Simulation summary

Compound & Space group & Method & Remark & Unit cell volume (20 atoms) [Å³] \\
\hline
lanthanum yttrium manganese silicide LaYMn4Si4 & Cmmm & HISS & doubtful & 379.2 \\